First-principles data

HfZr5P6 (space group C2/m); r2SCAN meta-GGA; elastic constant (C46): 46.3 GPa
Pt3SnBi5 (space group P2/m); r2SCAN+rVV10; calculated band gap with spin-orbit coupling: 0.00 eV